DFT results

tetragonal K2Ca2Fe4O9 (No. 123)
functional: r2SCAN meta-GGA
density: 4.04 g/cm³
energy above competing phases: 91 meV/atom
cohesive energy: 4.98 eV/atom

1T-SnSe2 (P-3m1), sheet, 3 layers
functional: PET-OMat-S+D3(BJ) (machine-learned potential)
cleavage energy: 0.40 J/m²

CoBeB (Fmmm)
functional: r2SCAN meta-GGA
largest atomic moment: 0.38 μB
magnetisation: 0.00 T
size of the spin polarisation at Fermi level: 0.0 %
lead of parallel spins over the best other order: -1.7 meV per magnetic atom

anatase TiO2 (I41/amd), (110) surface, 9.3 Å film
functional: MACE-MPA-0 (machine-learned potential)
surface energy: 1.10 J/m²
observed: TiO2 (anatase, I41/amd): mean surface energy = 0.74 J/m² (anhydrous surface)

BaGe (P212121)
functional: DFT (PBE)
density: 5.28 g/cm³
energy above competing phases: 54 meV/atom
cohesive energy: 3.37 eV/atom
states at Fermi level: 0.03 per eV per atom

trigonal AlBCO (No. 156), two-dimensional crystal, 5 ML
functional: rev-vdW-DF2
cleavage energy: 0.47 J/m²

tetragonal BaSrTe2 (No. 123)
functional: DFT-LDA
energy of mixing from BaTe and SrTe in the Fm-3m structure: 25.60 meV/atom

cubic Zn3BeSe4 (No. 215)
functional: HSE06 hybrid DFT
magnetic moment: 0.00 μB per atom

Ta-doped WS2 (10^19.5 cm⁻³) grown at 900 °C with an anion share of 0
functional: VASP (PBEsol with hybrid band edges)
remark: an upper limit
log10 of the compensating charge per cm³: 12

LiBaF3 (Pm-3m), +4.5% shear strain between [110] and [001]
functional: MS2
calculated smallest direct gap: 6.886 eV
observed: unstrained LiBaF3 (Pm-3m): band gap = 9.8 eV

layered perovskite Sr2RuO4 (No. 139)
functional: DFT (PBE)
remark: doubtful: it includes the strain energy of another functional's geometry
formation energy: -2.07 eV per atom

triclinic Bi4O7 (No. 2)
functional: r2SCAN meta-GGA
electronic permittivity: 6.16